| Compound | Space group | Method | Result |
|---|---|---|---|
| Al2Ga4As3P3 | P3m1, #156 | PET-OMAD-S (machine-learned potential) | conventional cell volume (12 atoms) 257.7 Å³ |
| Zn2SeS | P-4m2 | Stillinger-Weber (force field) | unit cell volume 85.91 Å³; number of atoms in the cell 4 |
| GeSi5N8 | Pm, #6 | PET-OMat-S+D3(BJ) (machine-learned potential) | unit-cell volume 150.7 Å³; number of atoms in the cell 14 |
| Zr4S5Se3 | Pm, #6 | optB88-vdW | unit cell volume 288.5 Å³; number of formula units Z 1 |
| Mg(ClO4)2·4H2O | C2/m | r2SCAN+rVV10 | unit cell volume (46 atoms) 474.7 Å³ |
| AlKICl3 | Pna2_1, #33 | DFT-r2SCAN | conventional cell volume 871.7 Å³; number of atoms in the cell 24 |
| Y3LuO8 | Cm | DFT-r2SCAN | conventional cell volume 304.6 Å³; number of atoms in the cell 24 |
| Al4Pt2Co | R-3m, #166 | PET-OMat-S (machine-learned potential) | cell volume (hexagonal axes, Z = 3) 312.5 Å³ |
| ZrO (zirconium monoxide) | P4/nmm, #129 | r2SCAN-L | cell volume V 51.66 Å³; number of formula units Z 2 |
| SiGe | P6_3/mmc, #194 | DFT-PBE | conventional cell volume 73.64 Å³; number of atoms in the cell 4; volume per atom 18.41 Å³ |
| Co2FeMnSi2 | Pmc2_1, #26 | DFT-PBEsol | conventional cell volume (12 atoms) 134.0 Å³ |
| SnNaP | P6_3mc, #186 | RPBE | unit cell volume (6 atoms) 165.4 Å³; volume per atom 27.57 Å³ |
| V4Ag2SrO12 | P4/nbm, #125 | DFT-HSE06 | unit cell volume 571.9 Å³; number of formula units Z 2 |
| InN (indium nitride) | - | PBE+D3(BJ) | cell volume V (4 atoms) 63.13 Å³ |
| SnTiSr2O6 | P4/mmm, #123 | MACE-MPA-0 (machine-learned potential) | unit-cell volume 130.1 Å³; number of atoms in the cell 10; volume per atom 13.01 Å³ |
| Au3KGeS4 | C2/c, #15 | DFT-r2SCAN | cell volume V 959.8 Å³; number of atoms in the cell 36 |